First-principles data

r2SCAN+U run on RhCoAgF6 [No. 149] finished: μ0M = 0.28 T
DFT-r2SCAN run on AgVTi2 [No. 123] finished: μ0M = 0.19 T, spin polarisation P(EF) = 6 %